Simulation summary

CaIr(BO3)2 (space group R-3), at 300 K by r²SCAN => v_median of heat carriers along the axis of largest κ 2.7 km/s, median τph (heat carriers, highest-κ direction) 11 ps
Dy2 O4 Sr1 (space group Pnma), calculated at 600 K by r²SCAN => v_median of heat carriers along the axis of largest κ 2.0 km/s, median τph (heat carriers, highest-κ direction) 2.4 ps
Ba2 Bi1 Ca2 O1 P1 (space group I4mm), calculated at 600 K by r²SCAN+rVV10 => κ-weighted median phonon group velocity for transport along the least conductive direction 1.7 km/s, median τph (heat carriers, lowest-κ direction) 16 ps
T′-praseodymium cuprate (space group I4/mmm), calculated at 600 K by r²SCAN => v_median of heat carriers along the axis of largest κ 2.3 km/s, median τph (heat carriers, highest-κ direction) 2.1 ps